First-principles data

At the r²SCAN level, Al31O48V [R3, rhombohedral] shows a cell volume V (hexagonal axes) of 2052 Å³ and a number of formula units Z of 3.
According to SevenNet-0 (machine-learned potential), GaGdO3 [Cmcm] has a cell volume V (Z = 4) of 228.7 Å³.
According to r²SCAN, F9PbSb [C2/c, monoclinic] has a unit cell volume of 702.7 Å³ and a number of atoms in the cell of 44.
According to rigid-ion Morse (force field), BaO6SrZr2 [P4/mmm, tetragonal] has a volume of the unit cell of 145.8 Å³, a number of formula units Z of 1 and a volume per atom of 14.58 Å³.
According to SevenNet-l3i5 (machine-learned potential), MnGaGe [P4/nmm] has a unit-cell volume of 91.72 Å³, a number of formula units Z of 2 and a volume per atom of 15.29 Å³.
At the PBEsol level, SiTe4Zn2 [I-42m, tetragonal] shows a volume of the unit cell (Z = 2) of 410.8 Å³.
At the r²SCAN level, BCo32Si15 [Cm, monoclinic] shows a cell volume (96 atoms) of 995.5 Å³.
According to HSE06, Cu3Ni [I4/mmm, tetragonal] has a conventional cell volume of 92.10 Å³ and a number of atoms in the cell of 8.
According to PBEsol, C4HfVW2 [P4/mmm, tetragonal] has a cell volume (8 atoms) of 82.65 Å³.
According to r²SCAN, B4Cr3 [Immm, orthorhombic] has a unit-cell volume (Z = 2) of 110.2 Å³.
According to revPBE, C14 Laves phase Fe2Nb has a conventional cell volume (Z = 4) of 160.3 Å³ and a volume per atom of 13.36 Å³.
According to r²SCAN, BaPdPt2 [R-3m, rhombohedral] has a unit cell volume (hexagonal axes, Z = 9) of 729.4 Å³ and a volume per atom of 20.26 Å³.
According to rVV10, PdS4SeSn2Te [P1, triclinic] has a unit-cell volume of 216.3 Å³ and a number of formula units Z of 1.
According to r2SCAN+rVV10, Cl3OsTb3 [P21/m, monoclinic] has a unit cell volume (14 atoms) of 374.9 Å³.
At the PBEsol level, TaNbV2O10 [Amm2] shows a conventional cell volume (28 atoms) of 433.0 Å³ and a volume per atom of 15.47 Å³.
At the r²SCAN level, MgNb4Se8 [C2/m, monoclinic] shows a conventional cell volume (26 atoms) of 580.8 Å³.
At the r2SCAN+rVV10 level, AsPdSb [Pmn21, orthorhombic] shows a unit-cell volume (Z = 2) of 126.4 Å³.
According to r²SCAN, BaP3 [C2/m, monoclinic] has a unit-cell volume of 399.2 Å³ and a number of formula units Z of 4.
At the r2SCANh level, Al2GaSb3 [Cc, monoclinic] shows a unit cell volume (Z = 4) of 697.0 Å³.
According to LDA, Fe2InGe [Fm-3m] (remark: not the ground state; doubtful) has a unit cell volume of 202.7 Å³ and a number of formula units Z of 4.
According to r²SCAN, SnTa [F-43m, cubic] has a unit-cell volume (Z = 4) of 249.1 Å³ and a volume per atom of 31.13 Å³.
At the r2SCAN+rVV10 level, H3PdRb3 [P4/mmm, tetragonal] shows a cell volume V (7 atoms) of 167.4 Å³.
At the r²SCAN level, N6Ra [P-1, triclinic] shows a cell volume (Z = 2) of 224.1 Å³.
According to PBEsol, NPt3 [P6322, hexagonal] has a unit cell volume (8 atoms) of 107.5 Å³ and a volume per atom of 13.44 Å³.